{"compound": "rhombohedral indium oxide", "space_group": "R-3", "method": "r2SCAN", "shortest In–O distance [Å]": 2.11}
{"compound": "tetragonal Pd9MgSb2", "space_group": "P4/mmm", "method": "r2SCAN", "shortest Pd–Sb distance [Å]": 2.76, "shortest Mg–Pd distance [Å]": 2.80, "NN Pd–Pd separation [Å]": 2.80}
{"compound": "EuDyCuS3", "space_group": "Pnma", "method": "r2SCAN", "shortest Cu–S distance [Å]": 2.31, "shortest Dy–S distance [Å]": 2.71, "shortest Eu–S distance [Å]": 2.96}
{"compound": "YScCu2Si2", "space_group": "P-3m1", "method": "r2SCAN", "shortest Cu–Si distance [Å]": 2.36, "shortest Sc–Cu distance [Å]": 2.82, "shortest Y–Si distance [Å]": 3.03}
{"compound": "tetragonal CoSmSb2", "space_group": "P4/nmm", "method": "r2SCAN", "shortest Co–Sb distance [Å]": 2.55, "NN Sb–Sb separation [Å]": 3.08, "shortest Sm–Co distance [Å]": 3.18}
{"compound": "tetragonal GaRu5V4", "space_group": "P4/mmm", "method": "r2SCAN", "shortest V–Ru distance [Å]": 2.54, "shortest Ru–Ga distance [Å]": 2.62}
{"compound": "W13Mo3", "space_group": "Amm2", "method": "r2SCAN", "NN Mo–Mo separation [Å]": 2.74, "shortest W–Mo distance [Å]": 2.74}
{"compound": "monoclinic FeSbAs", "space_group": "P2_1/c", "method": "r2SCAN", "shortest Fe–As distance [Å]": 2.39, "shortest Fe–Sb distance [Å]": 2.58}
{"compound": "Pd5Si", "space_group": "Cm", "method": "r2SCAN", "shortest Pd–Si distance [Å]": 2.33}
{"compound": "orthorhombic FeKCl3", "space_group": "Pnma", "method": "r²SCAN+U", "shortest Fe–Cl distance [Å]": 2.36, "shortest K–Cl distance [Å]": 3.20}
{"compound": "orthorhombic GaRbH2", "space_group": "Pnma", "method": "r2SCAN", "shortest Ga–H distance [Å]": 1.65, "shortest Rb–H distance [Å]": 2.99}
{"compound": "SrPd6Sn4", "space_group": "P-6m2", "method": "r2SCAN", "shortest Pd–Sn distance [Å]": 2.65, "shortest Sr–Sn distance [Å]": 3.35}
{"compound": "cubic Pu3NaCs4O12", "space_group": "Im-3m", "method": "r2SCAN", "shortest Pu–O distance [Å]": 1.84, "shortest Na–O distance [Å]": 2.57, "shortest Cs–O distance [Å]": 3.12}
{"compound": "trigonal SnTmRbI6", "space_group": "P312", "method": "r²SCAN+rVV10", "shortest Tm–I distance [Å]": 2.99, "shortest Sn–I distance [Å]": 3.16, "shortest Rb–I distance [Å]": 3.57}
{"compound": "Ac2GeAt2", "space_group": "R-3m", "method": "r²SCAN+rVV10", "shortest Ac–Ge distance [Å]": 3.20, "shortest Ac–At distance [Å]": 3.51}
{"compound": "trigonal Tl9Pd13", "space_group": "P-3m1", "method": "r2SCAN", "shortest Pd–Tl distance [Å]": 2.73}